r²SCAN gives Ga2HfIr in Cmcm a real part of the relative permittivity at 633 nm of -1.1 and an ε_2 at 633 nm of 21.
r²SCAN gives Ga2MgZn2 in I4/mmm a real part of the relative permittivity at 633 nm of -5.1 and an ε_2 at 633 nm of 39.
r²SCAN gives In5IrLa in P4/mmm a real part of the relative permittivity at 633 nm of -1.4 and an ε_2 at 633 nm of 22.
r²SCAN predicts that CoSe2Ti6 in P-62m has a real part of the relative permittivity at 633 nm of -4.0 and an ε_2 at 633 nm of 25.
r²SCAN predicts that AlCTaTi in P-3m1 has a real part of the relative permittivity at 633 nm of 1.5 and an ε_2 at 633 nm of 16.
r2SCAN+rVV10 predicts that Cu2RbSb2Y in P-3m1 has a real part of the relative permittivity at 633 nm of 9.6 and an ε_2 at 633 nm of 15.
r²SCAN predicts that Au3Ca4In in Pmmm has a real part of the relative permittivity at 633 nm of -8.6 and an ε_2 at 633 nm of 4.4.
r²SCAN gives Ca2Rh4PtB4 in Fmmm a real part of the relative permittivity at 633 nm of -4.0 and an ε_2 at 633 nm of 20.
r²SCAN gives IrTaTi2 in P42/mmc a real part of the relative permittivity at 633 nm of -2.5 and an ε_2 at 633 nm of 36.
r²SCAN gives Mn2Co4Ga2C in I4/mmm a real part of the relative permittivity at 633 nm of 11 and an ε_2 at 633 nm of 19.
r²SCAN predicts that Hf3InPd4 in P4/mmm has a real part of the relative permittivity at 633 nm of -2.9 and an ε_2 at 633 nm of 9.5.
r²SCAN predicts that Sn2Sr in P63mc has a real part of the relative permittivity at 633 nm of 21 and an ε_2 at 633 nm of 17.
r²SCAN gives Ca3Cu2Ge3 in Cmcm a real part of the relative permittivity at 633 nm of 9.0 and an ε_2 at 633 nm of 19.
r²SCAN gives CaCu5In in R-3m a real part of the relative permittivity at 633 nm of -14 and an ε_2 at 633 nm of 11.
r²SCAN gives AgSrZn3 in Cmcm a real part of the relative permittivity at 633 nm of -16 and an ε_2 at 633 nm of 12.
r2SCAN+rVV10 predicts that SbSnTe4 in C2/m has a real part of the relative permittivity at 633 nm of -3.5 and an ε_2 at 633 nm of 14.
r²SCAN gives Rh5GeSi2 in Pbam a real part of the relative permittivity at 633 nm of 2.0 and an ε_2 at 633 nm of 26.
r²SCAN gives Sr3Ca4Sn3N2 in Cmmm a real part of the relative permittivity at 633 nm of 7.0 and an ε_2 at 633 nm of 10.
r²SCAN gives In2MgPt8 in Immm a real part of the relative permittivity at 633 nm of -8.4 and an ε_2 at 633 nm of 22.
r²SCAN gives Au5Cu2La4 in P2/m a real part of the relative permittivity at 633 nm of -6.8 and an ε_2 at 633 nm of 11.
r²SCAN predicts that Al2HfPt4Sc in P-6m2 has a real part of the relative permittivity at 633 nm of 5.3 and an ε_2 at 633 nm of 13.
r2SCAN+rVV10 gives La5As4Te in C2/m a real part of the relative permittivity at 633 nm of 10 and an ε_2 at 633 nm of 7.6.
r²SCAN predicts that Ga2IrRh in P4/mmm has a real part of the relative permittivity at 633 nm of 3.9 and an ε_2 at 633 nm of 16.
r²SCAN gives InPd3Sn2 in Cmcm a real part of the relative permittivity at 633 nm of -8.3 and an ε_2 at 633 nm of 8.5.